Computed values

Al8PdY2 (space group P4/mmm) by r²SCAN => ΔE_hull 33 meV/atom, crystal binding energy relative to isolated atoms 4.25 eV per atom, D(E_F) 0.26 per eV per atom, Sommerfeld parameter γ from the bare DOS at E_F 6.8 mJ/(mol K²), theoretical density 4.07 g/cm3